Q: What does r2SCAN+rVV10 give for BiSnI2 (#166)?
A: The D_calc is 6.07 g/cm3, the formation energy ΔE_cp relative to the most competing phases is 27 meV/atom and the cohesive energy is 2.60 eV/atom.